Computed values

With r2SCAN+rVV10, we obtain for C4H10Cl3N2O2U (space group P-1, #2) a Bader partial charge averaged over N sites of -1.39 e, a Bader partial charge averaged over H sites of 0.32 e, a Bader partial charge averaged over U sites of 2.24 e, a Bader partial charge averaged over C sites of 0.52 e, a Bader partial charge averaged over O sites of -1.27 e and a Bader partial charge averaged over Cl sites of -0.74 e. With DFT-r2SCAN, we obtain for CaIn2P2 (space group P63/mmc, #194) an E_form of -0.78 eV atom⁻¹.